{"compound": "RbCaBiI6", "space_group": "P312", "method": "HSE06", "calculated min. direct gap [eV]": 3.59, "calculated band-gap energy (incl. SOC) [eV]": 2.43, "calculated direct gap E_g,dir with spin-orbit coupling included [eV]": 2.45}